Simulation summary

Crystal; Space group; Functional; Result
ordered Cs0.5RbNa0.5WO4; P-3m1, trigonal; r2SCAN meta-GGA; "cell volume 268.1 Å³; number of atoms in the cell 14; volume per atom 19.15 Å³"
TaNbP2; C2; DFT (PBEsol); unit cell volume (24 atoms) 372.1 Å³
InAs5O9; P-3, trigonal; r2SCAN+rVV10; "unit-cell volume 515.7 Å³; number of formula units Z 2"
silver zinc indium sulfide (AgZn2InS4); I-42m, tetragonal; DFT (PBEsol); "conventional cell volume 342.6 Å³; number of formula units Z 2"
strontium tin titanium oxide (Sr3SnTiO7); I4mm, tetragonal; DFT (PBE); "unit cell volume 340.7 Å³; number of atoms in the cell 24; volume per atom 14.20 Å³"
Cs2TaOCl5; I4mm, tetragonal; SevenNet-l3i5 (machine-learned potential); volume of the conventional unit cell (18 atoms) 582.7 Å³
Cs3CuGe4; Pmmn; r2SCAN meta-GGA; "volume of the conventional unit cell 570.2 Å³; number of atoms in the cell 16"
strontium thorium sulfide (Sr2ThS4); Pbam, orthorhombic; r2SCAN+rVV10; "cell volume 384.7 Å³; number of atoms in the cell 14; volume per atom 27.48 Å³"
BeCdSi2P4; I-4, tetragonal; PET-OMat-S (machine-learned potential); cell volume V (Z = 2) 306.7 Å³
yttrium scandium indium nitride (YSc2InN4); Cmmm, orthorhombic; revTPSS; unit cell volume (Z = 2) 202.6 Å³
La2GeI2; P-3m1, trigonal; r2SCAN+rVV10; "unit cell volume 188.4 Å³; number of formula units Z 1; volume per atom 37.67 Å³"
tantalum digermanide (TaGe2); I4/mcm, tetragonal; DFT (PBEsol); "unit cell volume 211.8 Å³; number of atoms in the cell 12"
Al3N2P; Amm2, orthorhombic; PBE+D3(BJ); "cell volume V 409.8 Å³; number of atoms in the cell 24"
disilver trioxide (Ag2O3); Fdd2, orthorhombic; r2SCAN meta-GGA; "unit cell volume 500.4 Å³; number of formula units Z 8"
manganese platinum oxide (MnPtO4); I41md, tetragonal; MACE-MPA-0 (machine-learned potential); "volume of the unit cell 260.9 Å³; number of atoms in the cell 24"
ordered K2PdTe1.5Se0.5; Cm, monoclinic; DFT (PBEsol); "unit cell volume 628.2 Å³; number of atoms in the cell 20"
Cd2CoFeO6; P-1; r2SCAN+U; volume of the unit cell (10 atoms) 106.6 Å³
Y4S2TeSeH4; C2/m; PET-OMAD-S (machine-learned potential); unit-cell volume (Z = 2) 382.8 Å³
CH4N2Se; Pmc21; rVV10; "unit cell volume 376.8 Å³; number of atoms in the cell 32; volume per atom 11.77 Å³"
Hf4C3; C2/m; r2SCAN meta-GGA; cell volume (14 atoms) 199.6 Å³
calcium aluminum arsenide (CaAl2As2); R-3m, rhombohedral; HSE06 hybrid DFT; unit cell volume (hexagonal axes, 15 atoms) 349.2 Å³
scheelite-type RbOsO4; -; r2SCAN meta-GGA; "unit cell volume 453.6 Å³; number of atoms in the cell 24"
intermetallic Ca3AuGa3; C2/m, monoclinic; r2SCAN meta-GGA; "unit cell volume 675.4 Å³; number of atoms in the cell 28"
ScRhPb; Pnma; MACE-MPA-0 (machine-learned potential); cell volume (12 atoms) 250.9 Å³